Simulation summary

Within HSE06, CeAgCl6 [C2/m, no. 12] is found to have a highest Ag on-site moment magnitude within atom-centered spheres of 0.40 μB and a highest Cl on-site moment magnitude within atom-centered spheres of 0.13 μB. Within r²SCAN+rVV10, C13H17NO2S [P-1, no. 2] is found to have an enthalpy of formation of -0.18 eV per atom. CH8N10 [P-1, no. 2] was studied in r²SCAN+rVV10, where its CBM effective mass equals 9.00 m_0. Within r2SCAN, Ba2ZnO3 [Immm, no. 71] (remark: doubtful) is found to have a hole effective mass (harmonic mean over directions) of 1.637 m_0.